Calculated properties

Q: What does r2SCAN give for monoclinic CaZr2F10 in C2/c, no. 15?
A: The r2SCAN gap without the coupling is 6.67 eV.

Task: estimate the r2SCAN result for monoclinic Ca2AcPaP4 in P2/m, no. 10.
Answer: r2SCAN gap without the coupling 0.54 eV

Task: estimate the r2SCAN result for C6H6LiNO4 in P21/c.
Answer: r2SCAN gap without the coupling 2.99 eV

Task: estimate the r2SCAN result for rhombohedral LuCd2SbO6 in R3, no. 146.
Answer: r2SCAN gap without the coupling 2.38 eV

Q: What does r2SCAN give for Th(C2O4)2·4H2O in C2/c?
A: The r2SCAN gap without the coupling is 3.72 eV.

Q: What does r2SCAN give for trigonal Rb3Lu(BO3)2 in P-3m1, no. 164?
A: The r2SCAN gap without the coupling is 3.28 eV.

Q: What does r2SCAN give for Zr2WO4(PO4)2 in Pbcn?
A: The r2SCAN gap without the coupling is 4.19 eV.

Q: What does r2SCAN give for KCuHfSeS2 in Cmcm?
A: The r2SCAN gap without the coupling is 0.75 eV.